CuZrHf (Cmcm); DFT (r2SCAN); wavelength (dip in reflectance): 570 nm; reflectance (dip in reflectance): 53 %
In₂Mg₂Ca₂N (I4₁/amd); DFT (r2SCAN); wavelength (dip in reflectance): 520 nm; reflectance (dip in reflectance): 52 %
NiCo₅Fe₂ (I4/mmm); DFT (r2SCAN); wavelength (dip in reflectance): 420 nm; reflectance (dip in reflectance): 54 %
MnCrV₂ (P4/mmm); DFT (r2SCAN); wavelength (dip in reflectance): 730 nm; reflectance (dip in reflectance): 48 %